formula, space group, theory, remark, result
Fe (110) on scheelite-type BaWO4 (001), -, r²SCAN+rVV10 with HSE06 band edges, -, n-SBH 1.74 eV
Mg5ZnO6, "P-4m2, #115", r2SCAN meta-GGA, -, directionally averaged lattice thermal conductivity κL at 300 K 27.48 W m⁻¹ K⁻¹; lattice thermal conductivity perpendicular to the c axis at 300 K 26.32 W m⁻¹ K⁻¹; phonon thermal conductivity along the c-axis at 300 K 29.80 W m⁻¹ K⁻¹; average lattice thermal conductivity of the isotopically pure crystal at 300 K 28.92 W m⁻¹ K⁻¹
K4SmNp3O12, "P-1, #2", r²SCAN+U, -, per-atom electron population of the occupied Np(5f) states 3.6; occupied Np 5f band centre relative to the VBM -2.07 eV; per-atom electron population of the occupied O(2p) states 4.7; occupied O 2p band centre relative to the VBM -2.84 eV
Ca3Y2Sb3O14, "C2/m, #12", HSE06 hybrid DFT, -, largest absolute integrated magnetization in any O atomic sphere 0.34 μB
Sr2Pb2ErCu3O8, P4/mmm, r²SCAN+U, -, max. spin moment in a sphere (excl. 4f moments) 0.59 μB
SrZrNi2Sb2, "R3m, #160", DFT (PBEsol), -, formation energy -0.71 eV per atom
LaY2Ag6, "P6/mmm, #191", r2SCAN meta-GGA, "metallic, and in good metals electrons carry most of the heat", "ratio of bulk to shear moduli (K/G) 3.69; longitudinal sound velocity 3.44 km/s; transverse elastic wave velocity vt 1.53 km/s; Debye velocity 1.73 km/s; Debye characteristic temperature 181 K; κph,min 0.45 W m⁻¹ K⁻¹"
LaMgPdGa2, Imm2, r2SCAN meta-GGA, -, C44 39.1 GPa; C55 31.3 GPa; C66 29.5 GPa